DFT results

compound; symmetry; functional; cell volume V (30 atoms) [Å³]
triclinic C₆H₁₆Al₂Cl₄N₂; P-1; PET-OMAD-S+D3(BJ) (machine-learned potential); 321.9